Computed values

We ran PET-MAD-S 1.6 (machine-learned potential) on molybdenum tungsten silicide (MoWSi₄) (P4/nmm, no. 129) and found that its unit cell volume is 159.7 Å³ and its number of formula units Z is 2.